First-principles data

Formula	Symmetry	Theory	Result
Eu5Zr3S12	P-62m, no. 189	r²SCAN	nearest neighbours (Zr–S) 2.55 Å; nearest neighbours (Eu–S) 2.88 Å
Sr2FeAlO6	P4/mmm, no. 123	r2SCAN+U	nearest neighbours (Fe–O) 1.85 Å; nearest neighbours (Al–O) 1.91 Å; nearest neighbours (Sr–O) 2.68 Å
V5Pt	C2/m	r²SCAN	nearest neighbours (V–V) 2.52 Å; nearest neighbours (V–Pt) 2.63 Å
Sr2LaInSe5	Cmc21, no. 36	r2SCAN+rVV10	nearest neighbours (In–Se) 2.52 Å; nearest neighbours (La–Se) 2.90 Å; nearest neighbours (Sr–Se) 3.17 Å